Calculated properties

NaBa4P3O (I4/mcm) | r2SCAN+rVV10 | energy above hull: 11 meV/atom | cohesive energy: 4.14 eV/atom | density: 4.49 g/cm³
LiTl2PaSe4 (P2/m) | r2SCAN+rVV10 | energy above hull: 0.0 meV/atom | cohesive energy: 4.13 eV/atom | density: 7.30 g/cm³ | formation energy with spin-orbit coupling: -1.102 eV/atom
FrSiH3 (Pnma) | DFT-r2SCAN | energy above hull: 19 meV/atom | density: 3.78 g/cm³ | formation energy with spin-orbit coupling: -0.179 eV/atom
monazite-type lanthanum chromate(V) | r2SCAN+U | energy above hull: 0.0 meV/atom | density: 5.14 g/cm³
MgBeSi2As4 (I-4) | DFT-r2SCAN | energy above hull: 47 meV/atom | cohesive energy: 3.60 eV/atom | density: 3.82 g/cm³
CrVO4-type indium(III) phosphate | DFT-r2SCAN | energy above hull: 0.0 meV/atom | cohesive energy: 5.11 eV/atom | density: 4.78 g/cm³; vs experiment: density 4.9 g/cm³
BaHgSiSe4 (Ama2) | r2SCAN+rVV10 | energy above hull: 0.0 meV/atom | cohesive energy: 3.70 eV/atom | density: 5.53 g/cm³ | formation energy with spin-orbit coupling: -1.048 eV/atom
Ca5FeSi6O18 (P-1) | r2SCAN+U | energy above hull: 1 meV/atom | density: 3.07 g/cm³